Calculated properties

* Ca2Co2Ga3 (C2/m): DFT-r2SCAN DOS at E_F 0.47 per eV per atom